Calculated properties

Crystal, Symmetry, Theory, Fraction of electron scattering due to polar phonons in the pure crystal at 600 K [%], "n-type power factor anisotropy at 600 K (AMSET, best-axis peak over worst-axis value at the same doping)", Maximum n-type power factor along the best axis at 600 K (AMSET) [μW/(cm K²)], "σ (AMSET, n_e = 10¹⁹ cm⁻³, T = 600 K) [S/cm]", "μ_e (n = 10¹⁹ cm⁻³, 600 K, AMSET) [cm²/(V s)]"
In2TeSe, P-6m2, "AMSET without the carriers' screening of phonons (r2SCAN's bands fitted to HSE06's, with spin-orbit coupling)", 93, 1.1, 4.9, 248, 155